DFT results

Ag₂CuAsTe₄ (#82) was studied in r2SCAN meta-GGA, where its volume of the unit cell (16 atoms) equals 475.4 Å³. Within r2SCAN meta-GGA, CaThV₂O₈ (#119) is found to have a volume of the unit cell (Z = 2) of 340.6 Å³.